When VO(AsO4) (No. 62) is calculated with DFT (r2SCAN), the quadrupole coupling size (As) is 22.2 MHz and the highest NQR line (As) is 12.6 MHz.
When Li4Ga3Si3O12Br (No. 218) is calculated with DFT (r2SCAN), the quadrupole coupling size (Ga) is 3.74 MHz, the highest NQR line (Ga) is 1.87 MHz, the field gradient Vzz (Si) is 0.57 ×10²¹ V/m², the field gradient's asymmetry (Si) is 0.00, the field gradient Vzz (O) is 6.82 ×10²¹ V/m² and the field gradient's asymmetry (O) is 0.89.